Computed values

Co₂In₃Sc₃ (Immm)
functional: r2SCAN
modulus of elasticity in shear: 52.2 GPa
Young's modulus E: 129 GPa
Poisson ratio: 0.24
crystallographic density Dx: 6.52 g cm⁻³
bulk modulus: 81.5 GPa
universal anisotropy index (5G_V/GR + KV/KR − 6): 0.28

h-BN, N–N defect pair (NB–NB)
functional: r2SCAN
(2+/+) thermodynamic transition level above the valence band edge: 0.34 eV
(+/0) thermodynamic transition level above the valence band edge: 1.47 eV